First-principles data

| formula | space group | case | method | result |
|---|---|---|---|---|
| copper manganese gallium selenide Cu2MnGaSe4 | #121 | - | HSE06 | calculated gap of one spin 2.38 eV |
| calcium bismuth hydride Ca2BiH | #129 | for T = 300 K | r2SCAN | median free path (heat carriers) 18 nm; median speed (heat carriers) 2.1 km/s; median lifetime (heat carriers) 9.1 ps |
| monoclinic LaTaO4 | - | - | r²SCANh | calculated least direct gap 4.98 eV; calculated band gap with spin-orbit coupling 4.82 eV; density 7.81 g/cm³; energy above competing phases -56 meV/atom |
| CdZnSeTe | I212121 | at 2 GPa | r2SCAN | lowest optical phonon at the zone centre (negative if imaginary) 42.17 cm⁻¹ |
| Ca2BiScO6 | P21/c | (10-1) surface | r2SCAN | surface energy 1.29 J/m² |
| bismuth oxide Bi2O3 | #14 | O monovacancy, Wyckoff position 4e (0.22, 0.56, 0.57), at the chemical potential limit most favorable to the defect | r²SCAN with HSE06 band edges | formation energy with Fermi level in mid gap 0.55 eV |
| alpha-Ca(BH4)2 | Fddd | electrons | HSE06 with spin–orbit coupling | Seebeck coefficient at 900 K (doping 1e+18 per cm³) -586 μV/K; Seebeck coefficient at 900 K (doping 1e+19 per cm³) -389 μV/K; Seebeck coefficient at 900 K (doping 1e+20 per cm³) -200 μV/K; Seebeck coefficient at 900 K (doping 1e+21 per cm³) -66 μV/K |
| NiSiGe | #31 | - | r2SCAN | density of states within about 0.2 eV of the Fermi level 0.328 states/eV per atom |